Crystal  Space group  Method  Result
Zr5Se3S  Cm, no. 8  DFT (PBEsol)  unit cell volume (Z = 2) 378.1 Å³; volume per atom 21.01 Å³
CdZn5Te6  P3m1, no. 156  PET-OMat-S+D3(BJ) (machine-learned potential)  unit-cell volume (Z = 1) 350.7 Å³
Ta3Mo5  P4mm, no. 99  EAM (force field)  unit-cell volume (8 atoms) 131.3 Å³
C5H4N2O2  P21/m, no. 11  r2SCAN+D3(BJ)-ATM  cell volume (26 atoms) 250.0 Å³; volume per atom 9.617 Å³
Ce2FeO5  Pnma, no. 62  r2SCAN meta-GGA  cell volume V 459.2 Å³; number of formula units Z 4
Cu(HCO2)2  P21/c, no. 14  r2SCAN meta-GGA  conventional cell volume 199.1 Å³; number of formula units Z 2
GaAl4P5  I-4m2  PET-OMAD-S (machine-learned potential)  volume of the unit cell (20 atoms) 407.9 Å³
α-Ca  -  DFT-LDA  unit cell volume 151.8 Å³; number of atoms in the cell 4; volume per atom 37.96 Å³
Sc2AsSe  C2/m  PET-MAD-S 1.6 (machine-learned potential)  cell volume 163.3 Å³; number of formula units Z 2; volume per atom 20.41 Å³
Mg6O5Se  C2/m, no. 12  DFT (PBEsol)  unit cell volume 269.0 Å³; number of formula units Z 2
ZnNi2Ga  P4/mmm, no. 123  DFT (PBEsol)  volume of the conventional unit cell (4 atoms) 46.66 Å³
LaO3H3  C2/m, no. 12  HSE06 hybrid DFT  unit-cell volume 289.2 Å³; number of atoms in the cell 28
Ba2ZrNbO6  P4/mmm, no. 123  SevenNet-0 (machine-learned potential)  unit-cell volume 148.7 Å³; number of atoms in the cell 10
Mn3B  Cmcm, no. 63  r2SCAN meta-GGA  unit cell volume (16 atoms) 172.2 Å³
Th2SbPTe2  P-4m2, no. 115  DFT (PBEsol)  unit cell volume 162.8 Å³; number of formula units Z 1
LiPtSn  F-43m, no. 216  DFT (PBEsol)  unit cell volume (12 atoms) 230.8 Å³
Mn5FeCo4  P4/mmm  r2SCAN meta-GGA  volume of the conventional unit cell 118.7 Å³; number of atoms in the cell 10; volume per atom 11.87 Å³
ordered AgIn0.5Ga0.5Se2  I-4, no. 82  HSE06 hybrid DFT  cell volume V 426.9 Å³; number of atoms in the cell 16
W2SeO9  P4/mmm, no. 123  MACE-MPA-0 (machine-learned potential)  cell volume V 167.7 Å³; number of atoms in the cell 12
MgTe  Fm-3m  DFT (PBEsol)  volume of the conventional unit cell 206.0 Å³; number of atoms in the cell 8
LiNCO  R3m, no. 160  DFT (PBEsol)  unit cell volume (hexagonal axes, 12 atoms) 128.3 Å³
Pb3ZnSTe3  R3m  DFT-LDA  cell volume (hexagonal axes, 24 atoms) 659.3 Å³
GdBi3O6  P2/c, no. 13  r2SCAN+rVV10  conventional cell volume (Z = 2) 344.0 Å³
MnRuTe  F-43m, no. 216  r2SCAN meta-GGA  conventional cell volume (Z = 4) 225.4 Å³